Calculated properties

Y3Al3Cr2O12 (Ia-3d), 600 K by r²SCAN+U => isotopically pure lattice thermal conductivity 5.2 W/(m K), isochoric heat capacity 3.36 MJ/(m³ K), heat capacity weighted anharmonic linewidth percent of frequency 2.5, cubic forces at classical thermal displacements percent of harmonic 19